* NiTi3S6 (No. 163): r²SCAN T_Curie 190 K, mean-field ordering temperature 244 K, Θ_CW -167 K, bandwidth of the spin-wave dispersion 263 meV
* Cs4RbAg3F12 (No. 139): r²SCAN T_Curie 131 K, mean-field ordering temperature 232 K, Θ_CW 73 K, bandwidth of the spin-wave dispersion 189 meV
* CrHfSnO6 (No. 163): r2SCAN+U T_Curie 44 K, mean-field ordering temperature 59 K, Θ_CW 59 K, bandwidth of the spin-wave dispersion 29 meV, spin-wave exchange stiffness D 59 meV Å², exchange constant A 0.47 pJ/m
* LaCoRuO6 (No. 149): r²SCAN T_Curie 138 K, mean-field ordering temperature 211 K, Θ_CW 38 K, bandwidth of the spin-wave dispersion 293 meV
* CdMn5Cl12 (No. 12): r2SCAN+U+rVV10 T_Curie 9.5 K, mean-field ordering temperature 15 K, Θ_CW 11 K, bandwidth of the spin-wave dispersion 2.7 meV
* MnSnRuO6 (No. 102): r²SCAN T_Curie 238 K, Θ_CW -396 K
* Ba3Sc2NbO9 (P-3m1): r²SCAN T_Curie 138 K, mean-field ordering temperature 230 K, Θ_CW 230 K, bandwidth of the spin-wave dispersion 636 meV
* FeRhF6 (No. 148): r2SCAN+U T_Curie 25 K, mean-field ordering temperature 29 K, Θ_CW 29 K, bandwidth of the spin-wave dispersion 4.4 meV, spin-wave exchange stiffness D 17 meV Å², exchange constant A 0.35 pJ/m
* Eu2(CN2)Cl2 (C2/m): r2SCAN+U T_Curie 7.6 K, mean-field ordering temperature 10 K, Θ_CW 10 K, bandwidth of the spin-wave dispersion 1.2 meV, spin-wave exchange stiffness D 2.3 meV Å², exchange constant A 0.09 pJ/m
* CaMoF6 (R-3): r2SCAN+U T_Curie 0.56 K, mean-field ordering temperature 0.74 K, Θ_CW 0.74 K, bandwidth of the spin-wave dispersion 0.29 meV, spin-wave exchange stiffness D 0.88 meV Å², exchange constant A 0.01 pJ/m
* PdP3O9 (Cc): r²SCAN T_Curie 5.0 K, mean-field ordering temperature 7.8 K, Θ_CW 7.8 K, bandwidth of the spin-wave dispersion 8.2 meV, spin-wave exchange stiffness D 16 meV Å², exchange constant A 0.04 pJ/m
* MnReF6 (No. 148): r2SCAN+U T_Curie 106 K, mean-field ordering temperature 147 K, Θ_CW -135 K, bandwidth of the spin-wave dispersion 26 meV, spin-wave exchange stiffness D 183 meV Å², exchange constant A 1.3 pJ/m
* Sc5MgAl3 (No. 193): r²SCAN T_Curie 44 K, mean-field ordering temperature 67 K, Θ_CW 65 K, bandwidth of the spin-wave dispersion 231 meV
* MnF3 (No. 15): r2SCAN+U T_Curie 144 K, mean-field ordering temperature 216 K, Θ_CW 216 K, bandwidth of the spin-wave dispersion 58 meV, spin-wave exchange stiffness D 52 meV Å², exchange constant A 1.6 pJ/m; vs expt.: Curie-Weiss temperature = 8 K
* TiFeZn (No. 107): r²SCAN T_Curie 935 K, mean-field ordering temperature 1250 K, Θ_CW 1250 K, bandwidth of the spin-wave dispersion 434 meV
* TaCoNi4 (No. 191): r²SCAN T_Curie 177 K, mean-field ordering temperature 238 K, Θ_CW 238 K, bandwidth of the spin-wave dispersion 169 meV